Computed values

| compound | symmetry | functional | result |
|---|---|---|---|
| ordered In0.4Ga0.6As | I-4m2 | PBEsol | conventional cell volume (20 atoms) 496.1 Å³ |
| LaAu(CO3)2 | C2/c | r2SCAN | unit cell volume (Z = 4) 578.4 Å³ |
| ordered Sr0.5Ca3.5Pd | C2/m | r2SCAN | cell volume 704.8 Å³; number of atoms in the cell 20 |
| Cs2InH3 | P6_3mc | r2SCAN | cell volume 346.8 Å³; number of formula units Z 2 |
| ZrTeH2 | R-3m | r2SCAN+rVV10 | volume of the conventional unit cell (hexagonal axes) 358.4 Å³; number of atoms in the cell 24 |
| Ba3MgTa2O9 | P-3m1 | BEEF-vdW | unit cell volume 212.1 Å³; number of atoms in the cell 15 |
| AlTe | Fm-3m | PBEsol | unit cell volume (Z = 4) 193.8 Å³ |
| Ni2Se | Cmcm | rVV10 | conventional cell volume 192.2 Å³; number of atoms in the cell 12 |